Simulation summary

| Crystal | Symmetry | Functional | Result |
|---|---|---|---|
| Nb3Cu | No. 129 | PET-OMat-S (machine-learned potential) | volume 16.9 Å³/atom |
| LaAuZnP2 | No. 156 | DFT-r2SCAN | quadrupole coupling size (Zn) 2.57 MHz; highest NQR line (Zn) 0.772 MHz |